{"compound": "CdCl2", "space_group": "R-3m, #166", "method": "PBE+D3(BJ)", "unit cell volume (hexagonal axes) [Å³]": 225.1, "number of formula units Z": 3}
{"compound": "LaYO3", "space_group": "P3m1", "method": "r²SCAN+rVV10", "volume of the unit cell (5 atoms) [Å³]": 74.26}
{"compound": "FeS", "space_group": "P4/nmm, #129", "method": "r²SCAN+rVV10", "unit cell volume (Z = 2) [Å³]": 63.08}
{"compound": "β-FeB", "method": "PET-OMat-S (machine-learned potential)", "cell volume (Z = 4) [Å³]": 63.75}
{"compound": "Al3NiPt4", "space_group": "I4/mmm", "method": "HSEsol", "unit-cell volume (Z = 2) [Å³]": 217.0}
{"compound": "SrRuHgH6", "space_group": "R3m", "method": "r²SCAN+D3(BJ)+SOC", "unit-cell volume (hexagonal axes) [Å³]": 299.2, "number of atoms in the cell": 27, "volume per atom [Å³]": 11.08}
{"compound": "AuBe5-type ZrNi5", "space_group": "F-43m, #216", "method": "GGA-PBEsol", "conventional cell volume (Z = 4) [Å³]": 288.5}
{"compound": "SrRu2As2", "space_group": "I4/mmm, #139", "method": "GGA-PBEsol", "unit-cell volume (Z = 2) [Å³]": 190.8}
{"compound": "TaWC", "space_group": "P3m1, #156", "method": "PET-OMat-S (machine-learned potential)", "unit cell volume [Å³]": 39.85, "number of atoms in the cell": 3, "volume per atom [Å³]": 13.28}
{"compound": "MoZrTiSe6", "space_group": "Cm", "method": "rev-vdW-DF2", "conventional cell volume [Å³]": 392.0, "number of formula units Z": 2}
{"compound": "alpha-quartz SiO2", "method": "BKS (force field)", "cell volume [Å³]": 114.5, "number of formula units Z": 3, "volume per atom [Å³]": 12.72}
{"compound": "Ti3B4", "space_group": "Immm, #71", "method": "r²SCAN", "unit-cell volume (14 atoms) [Å³]": 135.5}